Computed values

Formula; Space group; System; Functional; Remark; Calculated bandgap [eV]
Li3LaAs2; P-3m1; -; HSE; -; 0.85
rhombohedral ScSbNi2O6; #146; (11-20) plane strained biaxially by -1%; evGW0@r2SCAN; "not the ground state; doubtful: the step to a band edge, which was taken from another method's bands, may not hold here"; 4.36
(0 0 1) monoclinic Bi2O2Se surface; #15; film 11.5 angstroms in thickness; HISS; -; 2.88
monoclinic SnSe2O6; #14; (100) plane strained biaxially by +1.2%; r2SCANh; -; 4.78
Sc2Mg2Pd; I4/mmm; -; r²SCAN; -; 0.00
tetragonal In2Te5; #87; (001) plane strained biaxially by -4.5%; HSE; -; 1.22
orthorhombic TiLa2SrN4; #63; -; HSE; -; 2.03
trigonal OsKTeO6; #149; -; HSE; -; 2.08
orthorhombic NbAlO4; #63; -; HSE; -; 5.14
orthorhombic Sn3Nb2Ge; #43; -; BEEF-vdW; -; 0.00
hexagonal BiAlCu; #186; -; MS2; -; 0.00
orthorhombic GaPt2Sc2; #71; -; r²SCAN; -; 0.00
monoclinic ReFrCl6; #15; -; r2SCAN+rVV10; -; 0.00
trigonal GeSi2; #164; under 0.5 GPa; GGA-PBEsol; -; 0.43
tetragonal Cu2Tl3Br2Cl5; #139; -; r2SCAN+U+rVV10; -; 0.00
triclinic Mn2C3O9; #1; -; HSE; -; 2.38